{"formula": "NiIr7", "sg": "Fm-3m", "xc": "DFT (r2SCAN)", "remark": "not an altermagnet", "degree of spin polarisation of a current flowing in the best direction [%]": 0.00, "maximum altermagnetic spin splitting [eV]": 0.00, "mean altermagnetic band splitting [eV]": 0.000}
{"formula": "TaVO4", "sg": "I41md", "xc": "r2SCAN+U", "remark": "not an altermagnet", "degree of spin polarisation of a current flowing in the best direction [%]": 0.00, "maximum altermagnetic spin splitting [eV]": 0.00, "mean altermagnetic band splitting [eV]": 0.000}